Calculated properties

Calculations on Bi$_{2}$(CN$_{2}$)$_{3}$ in R$\bar{3}$c, rhombohedral with r²SCAN yield a cell volume (hexagonal axes, Z = 6) of 1195 Å³ and a volume per atom of 18.11 Å³.
With r²SCAN, we obtain for ullmannite-type BiIrSe a cell volume (12 atoms) of 255.5 Å³.
Calculations on Cu$_{5}$In in P$\bar{6}$2m, hexagonal with GGA-PBEsol yield a cell volume of 77.06 Å³, a number of atoms in the cell of 6 and a volume per atom of 12.84 Å³.
Calculations on Pb$_{8}$Tb$_{18}$NiI$_{18}$ in P$\bar{3}$m1, trigonal with r2SCAN+rVV10 yield a cell volume (45 atoms) of 1572 Å³.
Calculations on Rb$_{2}$PtC$_{2}$ in P$\bar{3}$m1, trigonal with rSCAN yield a cell volume of 131.3 Å³ and a number of atoms in the cell of 5.
Calculations on GeSSe in P21/m with r2SCAN+D3(BJ) yield a cell volume of 127.9 Å³, a number of atoms in the cell of 6 and a volume per atom of 21.31 Å³.
Calculations on α-Ta with r²SCAN yield a cell volume of 36.17 Å³ and a number of atoms in the cell of 2.
With MACE-MPA-0 (machine-learned potential), we obtain for 2H-CuAlO2 in P63/mmc a cell volume (Z = 2) of 82.54 Å³.
Calculations on t-Se with r2SCAN+rVV10 (remark: doubtful: it relaxed to a cell whose proportions differ from the given one's by over 8%) yield a cell volume (3 atoms) of 80.47 Å³.
With PET-MAD-S 1.6 (machine-learned potential), we obtain for KSc2AgTe4 in P2/m a cell volume (Z = 1) of 238.4 Å³ and a volume per atom of 29.79 Å³.
Calculations on CuInSiSe$_{4}$ in I$\bar{4}$, tetragonal with r²SCAN yield a cell volume (14 atoms) of 352.9 Å³.
With GGA-PBEsol, we obtain for cubic CsPbBr$_{3}$ in Pm$\bar{3}$m, cubic a cell volume (5 atoms) of 202.4 Å³.
With r²SCAN, we obtain for Sr$_{3}$Ag in Cmcm, orthorhombic a cell volume of 692.0 Å³ and a number of atoms in the cell of 16.
With GGA-PBE, we obtain for inverse Heusler Fe$_{2}$CoGe a cell volume (Z = 4) of 186.6 Å³.
Calculations on Zn$_{2}$Y in Fd$\bar{3}$m, cubic with GGA-PBEsol yield a cell volume (Z = 8) of 439.5 Å³ and a volume per atom of 18.31 Å³.
With HSE06+D3, we obtain for Ga2GeS in I-42d a cell volume (Z = 4) of 343.2 Å³.
With LDA, we obtain for Zn$_{4}$GeSi$_{3}$N$_{8}$ in P$\bar{4}$, tetragonal a cell volume of 164.1 Å³ and a number of formula units Z of 1.
With GGA-PBEsol, we obtain for ordered Ga$_{0.5}$Al$_{0.5}$Bi in P$\bar{4}$m2, tetragonal a cell volume of 127.6 Å³, a number of atoms in the cell of 4 and a volume per atom of 31.89 Å³.
With GGA-PBE, we obtain for TaMo in Cmmm, orthorhombic a cell volume of 67.58 Å³, a number of atoms in the cell of 4 and a volume per atom of 16.90 Å³.
Calculations on GaRh$_{3}$ in I4/mmm, tetragonal with HSE yield a cell volume of 108.8 Å³ and a number of formula units Z of 2.
With r²SCAN, we obtain for FeGa$_{2}$Te$_{4}$ in P$\bar{4}$2m, tetragonal (remark: not the ground state) a cell volume of 215.2 Å³ and a number of formula units Z of 1.
Calculations on AgMo in Cmme with GGA-PBEsol yield a cell volume of 128.0 Å³ and a number of formula units Z of 4.
Calculations on Ge2BiSb3Te8 in Pm with rev-vdW-DF2 yield a cell volume (14 atoms) of 442.3 Å³.
Calculations on NiAsSe in Pmn2$_{1}$, orthorhombic with HSE yield a cell volume (6 atoms) of 101.4 Å³.
With PET-OMat-S (machine-learned potential), we obtain for Ru$_{4}$CuNi in P3m1, trigonal a cell volume of 79.06 Å³ and a number of atoms in the cell of 6.
With rMS-RPBEl, we obtain for BeCd$_{2}$HgTe$_{4}$ in I$\bar{4}$2m, tetragonal a cell volume of 511.2 Å³ and a number of atoms in the cell of 16.
With r2SCAN+rVV10, we obtain for LiPb$_{2}$PaS$_{5}$ in Cmc2$_{1}$, orthorhombic a cell volume (36 atoms) of 875.2 Å³.
Calculations on NiRh$_{5}$S$_{8}$ in F$\bar{4}$3m, cubic with r²SCAN yield a cell volume of 924.0 Å³ and a number of formula units Z of 4.
Calculations on HfSi in Cmmm, orthorhombic with GGA-PBEsol yield a cell volume of 67.74 Å³ and a number of formula units Z of 2.
Calculations on Mn$_{2}$ZrTiO$_{6}$ in R3, rhombohedral with SevenNet-0 (machine-learned potential) yield a cell volume (hexagonal axes) of 360.3 Å³ and a number of formula units Z of 3.
Calculations on MgGaAlSe2Te2 in P1 with r²SCAN yield a cell volume (Z = 1) of 204.0 Å³.
With HSE06+D3, we obtain for MgIn2Te2O10 in P42/mnm a cell volume of 345.6 Å³ and a number of atoms in the cell of 30.